Within PET-OMAD-S (machine-learned potential), Hf1 N8 Si4 Zr1 (#6) is found to have a cell volume V of 171.3 Å³ and a number of formula units Z of 1.

Within r²SCAN+D3(BJ), Ga1 Ir6 Mo1 (#123) is found to have a cell volume V (8 atoms) of 113.1 Å³.